| crystal | space group | functional | bare plasma frequency ωpl [eV] | rms Fermi velocity ⟨v_F²⟩^(1/2) [×10⁵ m/s] | electrical resistivity times electron MFP [×10⁻¹⁶ Ω m²] | minimum plasma energy ħω_p [eV] | largest principal plasma frequency [eV] | product of bulk resistivity and mean free path (ρ0λ) along the optimal axis [×10⁻¹⁶ Ω m²] |
|---|---|---|---|---|---|---|---|---|
| K2CdTl3 | Cm | r2SCAN | 2.40 | 4.61 | 41.0 | 1.84 | 2.85 | 30.6 |
| Ni3Zn22 | C2/m | r2SCAN | 5.84 | 10.5 | 15.8 | 5.51 | 6.15 | 14.5 |
| LaMg11Pt | C2/m | r2SCAN | 3.93 | 5.22 | 18.1 | 3.60 | 4.41 | 16.0 |
| CaYZn3 | Cmcm | r2SCAN | 4.01 | 4.20 | 14.4 | 1.97 | 5.14 | 10.1 |
| Sc2MgCo9 | R-3m | r2SCAN | 3.54 | 2.81 | 15.3 | 3.37 | 3.62 | 14.1 |
| Y3CuGa3Ge2 | P-62m | r2SCAN | 3.63 | 5.35 | 20.8 | 3.56 | 3.66 | 20.0 |
| Zn4GaAl | Pmmm | r2SCAN | 10.45 | 15.2 | 7.15 | 10.14 | 10.86 | 6.61 |
| Hf2RhAu | C2/m | r2SCAN | 3.01 | 3.55 | 21.3 | 2.14 | 3.71 | 15.0 |
| Sc5Zr5Bi6 | Amm2 | r2SCAN | 2.71 | 3.47 | 25.5 | 2.02 | 3.63 | 16.1 |
| Ni5Si | Amm2 | r2SCAN | 4.18 | 2.71 | 9.04 | 3.47 | 4.51 | 7.04 |
| Ce2Rh3Be | R-3m | r2SCAN | 2.96 | 2.80 | 18.0 | 2.59 | 3.58 | 12.7 |
| LaHgGe | C2/m | r2SCAN | 3.06 | 4.51 | 24.8 | 2.44 | 3.61 | 18.1 |